BeCu2S4Si (I-42m)
functional: PET-OMAD-S (machine-learned potential)
lowest optical phonon at the zone centre (negative if imaginary): 114.2 cm⁻¹
mean linear thermal expansion coefficient at 300 K: 6.527 10⁻⁶/K
mean Grüneisen parameter at 300 K: 0.852
heat capacity at constant pressure at 300 K: 168.24 J/(mol K)
entropy at 298.15 K: 193.20 J/(mol K)